We ran r²SCAN+rVV10 on SrCa<sub>2</sub>SnBr<sub>8</sub> [P2/m] and found that its cell volume V (12 atoms) is 407.0 Å³. When HfZr3N4 [Pm-3m] is calculated with DFT-LDA, the cell volume V is 92.48 Å³ and the number of formula units Z is 1. When CaYCrO4 [Pc] is calculated with r²SCAN+U, the cell volume V (14 atoms) is 171.2 Å³. We ran MACE-MPA-0+D3(BJ) (machine-learned potential) on Ga<sub>2</sub>ZnSnN<sub>4</sub> [Pm] and found that its cell volume V is 100.5 Å³ and its number of atoms in the cell is 8.